{"compound": "Sr₃Pd₂Pt₇", "space_group": "R3̄m, no. 166", "method": "r2SCAN meta-GGA", "remark": "metallic, and in good metals electrons carry most of the heat", "B/G ratio": 2.38, "speed of sound (longitudinal) [km/s]": 4.10, "transverse elastic wave velocity v_t [km/s]": 2.13, "mean sound speed [km/s]": 2.38, "Debye temperature [K]": 265, "minimum lattice contribution to the thermal conductivity [W m-1 K-1]": 0.65}
{"compound": "DyFe₂Ge₂", "space_group": "I4/mmm, no. 139", "method": "r2SCAN meta-GGA", "remark": "metallic, and in good metals electrons carry most of the heat", "B/G ratio": 1.99, "speed of sound (longitudinal) [km/s]": 4.79, "transverse elastic wave velocity v_t [km/s]": 2.63, "mean sound speed [km/s]": 2.93, "Debye temperature [K]": 342, "minimum lattice contribution to the thermal conductivity [W m-1 K-1]": 0.86}
{"compound": "La₂YIn₉", "space_group": "P4/mmm, no. 123", "method": "r2SCAN meta-GGA", "remark": "metallic, and in good metals electrons carry most of the heat", "B/G ratio": 1.89, "speed of sound (longitudinal) [km/s]": 3.61, "transverse elastic wave velocity v_t [km/s]": 2.01, "mean sound speed [km/s]": 2.24, "Debye temperature [K]": 224, "minimum lattice contribution to the thermal conductivity [W m-1 K-1]": 0.48}
{"compound": "YAgZrS₄", "space_group": "Imma, no. 74", "method": "r2SCAN meta-GGA", "B/G ratio": 2.71, "speed of sound (longitudinal) [km/s]": 4.89, "transverse elastic wave velocity v_t [km/s]": 2.43, "mean sound speed [km/s]": 2.73, "Debye temperature [K]": 283, "minimum lattice contribution to the thermal conductivity [W m-1 K-1]": 0.66}
{"compound": "CaFe₂Ti₂(PO₄)₆", "space_group": "R3, no. 146", "method": "r2SCAN+U", "B/G ratio": 1.18, "speed of sound (longitudinal) [km/s]": 6.45, "transverse elastic wave velocity v_t [km/s]": 4.07, "mean sound speed [km/s]": 4.48, "Debye temperature [K]": 574, "minimum lattice contribution to the thermal conductivity [W m-1 K-1]": 1.5}
{"compound": "Rb₂Pt₃US₆", "space_group": "Fmmm, no. 69", "method": "r2SCAN meta-GGA", "B/G ratio": 2.30, "speed of sound (longitudinal) [km/s]": 2.64, "transverse elastic wave velocity v_t [km/s]": 1.38, "mean sound speed [km/s]": 1.55, "Debye temperature [K]": 157, "minimum lattice contribution to the thermal conductivity [W m-1 K-1]": 0.35}
{"compound": "YPt₉Al₂", "space_group": "P4/mmm, no. 123", "method": "r2SCAN meta-GGA", "remark": "metallic, and in good metals electrons carry most of the heat", "B/G ratio": 2.74, "speed of sound (longitudinal) [km/s]": 4.42, "transverse elastic wave velocity v_t [km/s]": 2.19, "mean sound speed [km/s]": 2.46, "Debye temperature [K]": 293, "minimum lattice contribution to the thermal conductivity [W m-1 K-1]": 0.79}
{"compound": "layered hexagonal MgMoN₂", "method": "r2SCAN meta-GGA", "B/G ratio": 1.31, "speed of sound (longitudinal) [km/s]": 9.15, "transverse elastic wave velocity v_t [km/s]": 5.63, "mean sound speed [km/s]": 6.21, "Debye temperature [K]": 869, "minimum lattice contribution to the thermal conductivity [W m-1 K-1]": 2.5}
{"compound": "ScNi4P3", "space_group": "P4/mmm", "method": "r2SCAN meta-GGA", "remark": "metallic, and in good metals electrons carry most of the heat", "B/G ratio": 2.40, "speed of sound (longitudinal) [km/s]": 6.71, "transverse elastic wave velocity v_t [km/s]": 3.48, "mean sound speed [km/s]": 3.89, "Debye temperature [K]": 500, "minimum lattice contribution to the thermal conductivity [W m-1 K-1]": 1.4}
{"compound": "Mg6AgIn", "space_group": "P-6m2", "method": "r2SCAN meta-GGA", "remark": "metallic, and in good metals electrons carry most of the heat", "B/G ratio": 1.90, "speed of sound (longitudinal) [km/s]": 4.75, "transverse elastic wave velocity v_t [km/s]": 2.64, "mean sound speed [km/s]": 2.94, "Debye temperature [K]": 318, "minimum lattice contribution to the thermal conductivity [W m-1 K-1]": 0.74}
{"compound": "La₃Rh₂PtIn₃", "space_group": "P6̄2m, no. 189", "method": "r2SCAN meta-GGA", "remark": "metallic, and in good metals electrons carry most of the heat", "B/G ratio": 3.14, "speed of sound (longitudinal) [km/s]": 3.80, "transverse elastic wave velocity v_t [km/s]": 1.80, "mean sound speed [km/s]": 2.02, "Debye temperature [K]": 210, "minimum lattice contribution to the thermal conductivity [W m-1 K-1]": 0.50}
{"compound": "CaPbO3", "space_group": "Pnma", "method": "r2SCAN meta-GGA", "B/G ratio": 2.25, "speed of sound (longitudinal) [km/s]": 5.37, "transverse elastic wave velocity v_t [km/s]": 2.84, "mean sound speed [km/s]": 3.17, "Debye temperature [K]": 395, "minimum lattice contribution to the thermal conductivity [W m-1 K-1]": 1.1}
{"compound": "HgCd₃O₄", "space_group": "Pmn2₁, no. 31", "method": "r2SCAN meta-GGA", "B/G ratio": 8.22, "speed of sound (longitudinal) [km/s]": 3.82, "transverse elastic wave velocity v_t [km/s]": 1.24, "mean sound speed [km/s]": 1.41, "Debye temperature [K]": 164, "minimum lattice contribution to the thermal conductivity [W m-1 K-1]": 0.54}
{"compound": "W5Mo", "space_group": "Cmmm", "method": "r2SCAN meta-GGA", "remark": "metallic, and in good metals electrons carry most of the heat", "B/G ratio": 2.01, "speed of sound (longitudinal) [km/s]": 5.42, "transverse elastic wave velocity v_t [km/s]": 2.96, "mean sound speed [km/s]": 3.31, "Debye temperature [K]": 392, "minimum lattice contribution to the thermal conductivity [W m-1 K-1]": 1.0}
{"compound": "Ag₂CoAlF₇", "space_group": "P1̄, no. 2", "method": "r2SCAN+U", "B/G ratio": 2.84, "speed of sound (longitudinal) [km/s]": 4.74, "transverse elastic wave velocity v_t [km/s]": 2.32, "mean sound speed [km/s]": 2.61, "Debye temperature [K]": 333, "minimum lattice contribution to the thermal conductivity [W m-1 K-1]": 0.96}
{"compound": "Ba₂PdHfO₆", "space_group": "Fm3̄m, no. 225", "method": "r2SCAN meta-GGA", "B/G ratio": 1.62, "speed of sound (longitudinal) [km/s]": 6.19, "transverse elastic wave velocity v_t [km/s]": 3.60, "mean sound speed [km/s]": 4.00, "Debye temperature [K]": 498, "minimum lattice contribution to the thermal conductivity [W m-1 K-1]": 1.3}
{"compound": "La₅AuGa₄", "space_group": "P4/mmm, no. 123", "method": "r2SCAN meta-GGA", "remark": "metallic, and in good metals electrons carry most of the heat", "B/G ratio": 2.31, "speed of sound (longitudinal) [km/s]": 3.56, "transverse elastic wave velocity v_t [km/s]": 1.87, "mean sound speed [km/s]": 2.09, "Debye temperature [K]": 208, "minimum lattice contribution to the thermal conductivity [W m-1 K-1]": 0.45}
{"compound": "HfCoNiSn", "space_group": "F-43m", "method": "r2SCAN meta-GGA", "remark": "metallic, and in good metals electrons carry most of the heat", "B/G ratio": 2.19, "speed of sound (longitudinal) [km/s]": 4.76, "transverse elastic wave velocity v_t [km/s]": 2.54, "mean sound speed [km/s]": 2.83, "Debye temperature [K]": 341, "minimum lattice contribution to the thermal conductivity [W m-1 K-1]": 0.89}
{"compound": "Sr2AgAu4Al3", "space_group": "P-4m2", "method": "r2SCAN meta-GGA", "remark": "metallic, and in good metals electrons carry most of the heat", "B/G ratio": 4.66, "speed of sound (longitudinal) [km/s]": 3.38, "transverse elastic wave velocity v_t [km/s]": 1.38, "mean sound speed [km/s]": 1.56, "Debye temperature [K]": 167, "minimum lattice contribution to the thermal conductivity [W m-1 K-1]": 0.44}
{"compound": "BaMgAgBi₂", "space_group": "I4̄m2, no. 119", "method": "r2SCAN+rVV10", "remark": "metallic, and in good metals electrons carry most of the heat", "B/G ratio": 3.34, "speed of sound (longitudinal) [km/s]": 2.81, "transverse elastic wave velocity v_t [km/s]": 1.30, "mean sound speed [km/s]": 1.46, "Debye temperature [K]": 140, "minimum lattice contribution to the thermal conductivity [W m-1 K-1]": 0.31}
{"compound": "Mg₂Pd₉Pt", "space_group": "P4/mmm, no. 123", "method": "r2SCAN meta-GGA", "remark": "metallic, and in good metals electrons carry most of the heat", "B/G ratio": 3.07, "speed of sound (longitudinal) [km/s]": 4.60, "transverse elastic wave velocity v_t [km/s]": 2.19, "mean sound speed [km/s]": 2.46, "Debye temperature [K]": 297, "minimum lattice contribution to the thermal conductivity [W m-1 K-1]": 0.82}
{"compound": "TiV5Mn4", "space_group": "P4/mmm", "method": "r2SCAN meta-GGA", "remark": "metallic, and in good metals electrons carry most of the heat", "B/G ratio": 1.20, "speed of sound (longitudinal) [km/s]": 5.36, "transverse elastic wave velocity v_t [km/s]": 3.37, "mean sound speed [km/s]": 3.71, "Debye temperature [K]": 461, "minimum lattice contribution to the thermal conductivity [W m-1 K-1]": 1.2}
{"compound": "Bi₂Sn₄Se₇", "space_group": "C2/m, no. 12", "method": "r2SCAN+rVV10", "remark": "metallic, and in good metals electrons carry most of the heat", "B/G ratio": 1.89, "speed of sound (longitudinal) [km/s]": 3.14, "transverse elastic wave velocity v_t [km/s]": 1.75, "mean sound speed [km/s]": 1.95, "Debye temperature [K]": 190, "minimum lattice contribution to the thermal conductivity [W m-1 K-1]": 0.40}
{"compound": "ScTi₃S₆", "space_group": "P1̄, no. 2", "method": "r2SCAN meta-GGA", "B/G ratio": 1.38, "speed of sound (longitudinal) [km/s]": 6.25, "transverse elastic wave velocity v_t [km/s]": 3.80, "mean sound speed [km/s]": 4.20, "Debye temperature [K]": 466, "minimum lattice contribution to the thermal conductivity [W m-1 K-1]": 1.1}